Experimentally, Cu3SbS4 (I-42m) has a standard entropy of 298 J/(mol K) (298 K, EMF). Within DFT-PBEsol, Cu3SbS4 [P-43m, #215] is found to have a lowest q = 0 optical phonon frequency ν_opt (minus sign if imaginary) of 73.04 cm^-1, an orientation-averaged linear thermal expansion coefficient αL(300 K) of 7.932 ×10⁻⁶ K⁻¹, a Grüneisen constant γ at 300 K of 0.962, a heat capacity at constant pressure (300 K) of 186.48 J/(mol K) and a S(298.15 K) of 264.72 J/(mol K).
Ru4CN2O [P2/m, #10] was studied in PBEsol+DMFT, where its electronic specific heat coefficient Cel/T equals 22.720 mJ/(mol K²).